Computed values

According to DD-RSH-CAM, O_F in SnF4 in I4/mmm (4c (0, 0.5, 0)) has an acceptor level (0/−1) above E_v of 6.64 eV and an acceptor level (0/−1) below E_c of 2.90 eV.
According to HSE, F on O's site in Na2LuMoO4(PO4) in Ibca (site 16f at 0.04 0.13 0.77) has a donor level (+1/0) above E_v of 3.95 eV and a donor level (+1/0) below E_c of 1.77 eV.
At the r2SCAN+rVV10 with HSE06 band edges level, S_Se in CsTeSe3 in P21/c (4e (0.12, 0.6, 0.47)) (remark: further charges may be stable) shows a transition level (0/−2) above E_v of 0.89 eV and a transition level (0/−2) below E_c of 0.41 eV.
At the HSE level, F on O's site next to Ti on Hf's site in HfO2 in Pca21 shows a double donor level (+2/+1) above E_v of 0.50 eV, a double donor level (+2/+1) below E_c of 5.58 eV, a donor level (+1/0) above E_v of 3.36 eV, a donor level (+1/0) below E_c of 2.72 eV, an acceptor level (0/−1) above E_v of 4.89 eV and an acceptor level (0/−1) below E_c of 1.19 eV.
According to r2SCAN+rVV10 with HSE06 band edges, Co_Cu in CuAsO4 in C2/m (remark: further charges may be stable) has a donor level (+1/0) above E_v of 0.89 eV and a donor level (+1/0) below E_c of 1.26 eV.
According to r²SCAN, Sc_Ce–V_O in cubic CeO2 has a double donor level (+2/+1) above E_v of 0.02 eV.
According to DD-RSH-CAM, H_i in CsAs2Se3 in Pnma has a transition level (+1/−1) above E_v of 1.23 eV and a transition level (+1/−1) below E_c of 1.12 eV.
According to r2SCAN with HSE06 band edges, Al on Si's site in Ca2ThSi8O20 in I422 has an acceptor level (0/−1) above E_v of 1.59 eV and an acceptor level (0/−1) below E_c of 5.20 eV.